tin carbide (SnC) (R3m, No. 160); SevenNet-l3i5 (machine-learned potential); unit cell volume (hexagonal axes) 491.7 Å³; number of atoms in the cell 30; volume per atom 16.39 Å³
RbCuZrSe3 (Cmcm, No. 63); DFT (PBE); volume of the conventional unit cell 628.6 Å³; number of atoms in the cell 24
Zr4IrCu (Cmmm, No. 65); r2SCAN+rVV10; unit cell volume 229.6 Å³; number of formula units Z 2; volume per atom 19.13 Å³
Hf3TiO8 (C222, No. 21); DFT (PBEsol); volume of the unit cell 315.8 Å³; number of atoms in the cell 24
Ba2SeI2 (Ibam, No. 72); DFT (PBE); conventional cell volume 976.1 Å³; number of formula units Z 4
MgHg2ZnTe4 (R3m, No. 160); HSE06 hybrid DFT; unit cell volume (hexagonal axes, 24 atoms) 800.7 Å³; volume per atom 33.36 Å³
GeNb5WSeS6 (Pm); r2SCAN meta-GGA; unit-cell volume 281.1 Å³; number of formula units Z 1
Cd2Zn3S4Se (I-4m2); AM05; volume of the unit cell (20 atoms) 442.0 Å³; volume per atom 22.10 Å³
WC-type ZrS (P-6m2); r2SCAN meta-GGA; volume of the unit cell (2 atoms) 35.80 Å³; volume per atom 17.90 Å³
MnCoB2 (Pmc21, No. 26); r2SCAN meta-GGA; cell volume 64.24 Å³; number of formula units Z 2; volume per atom 8.030 Å³
Mg6PtAg (R-3m, No. 166); r2SCAN meta-GGA; cell volume V (hexagonal axes, 24 atoms) 440.9 Å³
GeBiSbSe4 (R3m); rev-vdW-DF2; cell volume (hexagonal axes, 21 atoms) 560.0 Å³; volume per atom 26.67 Å³
CoAg2CuSn2 (Immm); SevenNet-l3i5 (machine-learned potential) (remark: not the ground state); unit cell volume (12 atoms) 220.7 Å³
La2YIn3S6 (C2/m); HSE06 hybrid DFT; volume of the unit cell (24 atoms) 670.1 Å³
SrBeS4 (P21/c); DFT (PBE); cell volume 279.8 Å³; number of formula units Z 2
Ga7NAs6 (I-4m2); DFT (PBEsol); volume of the conventional unit cell (28 atoms) 579.2 Å³; volume per atom 20.69 Å³
PoCl (C2/m, No. 12); rVV10; conventional cell volume 498.9 Å³; number of atoms in the cell 16
Zr2Nb3C2N3 (R3m, No. 160); DFT (PBEsol); cell volume (hexagonal axes, Z = 3) 337.3 Å³
Cs3NbSe3Te (R3m); r2SCAN+D3(BJ); cell volume V (hexagonal axes, 24 atoms) 980.4 Å³
KLiS (P4/nmm, No. 129); r2SCAN+rVV10; unit cell volume (Z = 2) 127.0 Å³
Ca3TaO4 (Pm-3m, No. 221); r2SCAN meta-GGA; cell volume V (Z = 1) 100.4 Å³; volume per atom 12.55 Å³
Ba2AlHF6 (Pnma, No. 62); r2SCAN+rVV10; unit cell volume 661.6 Å³; number of formula units Z 4; volume per atom 16.54 Å³
NaLiH4O2BrI (Pm, No. 6); PBEsol+D3(BJ); cell volume 142.8 Å³; number of atoms in the cell 10
tantalum phosphide (TaP) (I41md, No. 109); r2SCAN meta-GGA; unit cell volume (Z = 4) 126.0 Å³